With r²SCAN, we obtain for CoGaGe (Pnma) a K0 of 132 GPa.